Task: estimate the r2SCAN+rVV10 result for C8H12Li2N2O13 in P21/m.
Answer: elastic tensor component C46 14.9 GPa

Task: estimate the r2SCAN + SOC result for holes in UCaBa2O6 in P21/c.
Answer: absolute Seebeck coefficient S(T = 300 K) at doping level N = 1e+18 cm⁻³ 743 μV/K, absolute Seebeck coefficient S(T = 300 K) at doping level N = 1e+19 cm⁻³ 545 μV/K, absolute Seebeck coefficient S(T = 300 K) at doping level N = 1e+20 cm⁻³ 347 μV/K and absolute Seebeck coefficient S(T = 300 K) at doping level N = 1e+21 cm⁻³ 148 μV/K

Task: estimate the r2SCAN shifted to the HSE06 gap result for Sc2Cu2Ba4O9 in Fmmm.
Answer: n(0) 2.21, ion-clamped dielectric constant 4.90, index of refraction at 589 nm 2.52, birefringence Δn at long wavelengths 0.560, birefringence (λ = 589 nm) 1.078 and photon energy hν at the 1 per micron onset of direct absorption 2.44 eV

Task: estimate the DFT (PBEsol) result for K2CsAsO4 in I-42m (at p = 5 GPa).
Answer: lowest q = 0 optical phonon frequency ν_opt (minus sign if imaginary) 55.30 1/cm, direction-averaged optical dielectric constant 2.870, zero-frequency electronic refractive index (directional average) 1.694 and optical anisotropy Δn (n_e − n_o) -0.002